According to r2SCAN+rVV10, thulium tritelluride (space group Cmcm) has an optical absorption per unit volume of a small spherical particle in water between 400 and 700 nm of 23 μm²/μm³ and an optical absorption per unit volume of a small spherical particle in water between 700 and 1350 nm of 1.9 μm²/μm³.

According to r2SCAN, Y2Rh2Cu (space group Immm) has an optical absorption per unit volume of a small spherical particle in water between 400 and 700 nm of 14 μm²/μm³ and an optical absorption per unit volume of a small spherical particle in water between 700 and 1350 nm of 6.2 μm²/μm³.

According to r2SCAN, MgRh (space group C2/m) has an optical absorption per unit volume of a small spherical particle in water between 400 and 700 nm of 16 μm²/μm³ and an optical absorption per unit volume of a small spherical particle in water between 700 and 1350 nm of 4.1 μm²/μm³.

According to r2SCAN, La2NiSi3 (space group Fmmm) has an optical absorption per unit volume of a small spherical particle in water between 400 and 700 nm of 14 μm²/μm³ and an optical absorption per unit volume of a small spherical particle in water between 700 and 1350 nm of 5.1 μm²/μm³.

At the r2SCAN+rVV10 level, Cs3AgSn2Cl9 (space group P-3m1) shows an optical absorption per unit volume of a small spherical particle in water between 400 and 700 nm of 8.3 μm²/μm³ and an optical absorption per unit volume of a small spherical particle in water between 700 and 1350 nm of 5.0 μm²/μm³.

At the r2SCAN level, Ta3NiC (space group Cmcm) shows an optical absorption per unit volume of a small spherical particle in water between 400 and 700 nm of 14 μm²/μm³ and an optical absorption per unit volume of a small spherical particle in water between 700 and 1350 nm of 4.5 μm²/μm³.

According to r2SCAN, Mg2AuIn8 (space group P4/mmm) has an optical absorption per unit volume of a small spherical particle in water between 400 and 700 nm of 4.6 μm²/μm³ and an optical absorption per unit volume of a small spherical particle in water between 700 and 1350 nm of 1.3 μm²/μm³.

According to r2SCAN, Ti3NbAl2 (space group P-3m1) has an optical absorption per unit volume of a small spherical particle in water between 400 and 700 nm of 12 μm²/μm³ and an optical absorption per unit volume of a small spherical particle in water between 700 and 1350 nm of 4.6 μm²/μm³.